1. Ca3PdGa3Ge2 [P-62m], +3% biaxial strain in the (0001) plane: DFT-HSE06 calculated energy gap 0.00 eV
2. Ni3(O2)4 [R-3]: DFT-HSE06 calculated energy gap 0.00 eV
3. NaTl3Fe2Cl8 [C2]: r²SCAN+U+rVV10 calculated energy gap 3.08 eV
4. CrSbTe3 [Pnma]: DFT-HSE06 calculated energy gap 0.96 eV
5. NpTe [Pm-3m]: HSEsol calculated energy gap 0.00 eV
6. Mg2Cd3S3Se2 [R3m], +1.5% biaxial strain in the (0001) plane: HSE03 calculated energy gap 1.77 eV
7. SrYCoO4 [Cmcm]: DFT-HSE06 calculated energy gap 2.75 eV
8. Tm10Ca5H4O10F16 [P-3m1]: DFT-HSE06 (remark: 4f levels left out) calculated energy gap 5.00 eV